DFT results

At the PBEsol, quasi-harmonic to first order, at constant pressure, with the electrons' part, if any level, LiNi2Ga3 [Immm, No. 71] shows a heat capacity at constant pressure at 300 K by PBEsol of 144.0 J/(mol K).